Calculated properties

Task: estimate the DFT-PBEsol result for KSrNb2O6 in P4/mmm.
Answer: cell volume V 128.1 Å³, number of atoms in the cell 10 and volume per atom 12.81 Å³

Q: What does DFT-PBEsol give for scheelite-type SrZnF4?
A: The cell volume V is 342.2 Å³ and the number of formula units Z is 4.

Task: estimate the r2SCAN+rVV10 result for NbGeAs in P4/nmm.
Answer: cell volume V 101.3 Å³ and number of atoms in the cell 6

Task: estimate the DFT-PBE result for Ni2Mn3F10 in C2/m.
Answer: cell volume V (30 atoms) 371.4 Å³

Task: estimate the DFT (r2SCAN) result for FeCo4 in P-3m1.
Answer: cell volume V (10 atoms) 109.7 Å³ and volume per atom 10.97 Å³

Q: What does DFT-PBEsol give for cubic NaO3Cl?
A: The cell volume V (Z = 4) is 284.6 Å³.

Q: What does RPBE give for cubic BAs in F-43m?
A: The cell volume V is 113.4 Å³ and the number of formula units Z is 4.

Q: What does DFT (r2SCAN) give for Mg2Rh4TlPb in P4/mmm?
A: The cell volume V (8 atoms) is 129.7 Å³ and the volume per atom is 16.21 Å³.

Q: What does DFT (r2SCAN) give for CeNiAs in P-6m2?
A: The cell volume V is 58.38 Å³ and the number of atoms in the cell is 3.

Q: What does DFT-PBE give for PbCdS2 in P3m1?
A: The cell volume V (4 atoms) is 123.9 Å³.

Q: What does DFT (r2SCAN) give for ScHfZr2 in Cmmm?
A: The cell volume V is 185.5 Å³, the number of atoms in the cell is 8 and the volume per atom is 23.19 Å³.

Q: What does hybrid DFT (HSE06) give for rhombohedral BiFeO3?
A: The cell volume V (hexagonal axes) is 376.5 Å³ and the number of formula units Z is 6.